Simulation summary

Task: estimate the HSE06 result for N hopping between interstitial positions in 3C-SiC (+1 charge state, unpaired electrons: 2) (remark: If the spin changes on the way, to 0 unpaired electrons, the barrier in r2SCAN could be as low as 1.42 eV; If the spin changes on the way, to 0 unpaired electrons, the barrier in HSE06 could be as low as 1.19 eV; this method missed its lab check).
Answer: migration energy barrier for 3D percolation 2.71 eV

Q: What does r2SCAN give for vanadium hopping between interstitial positions in rutile SnO2 (+4 charge state, unpaired electrons: 1)?
A: The migration barrier Em in the [0 0 1] direction is 0.66 eV and the 3D migration energy Em (upper bound) is 1.34 eV.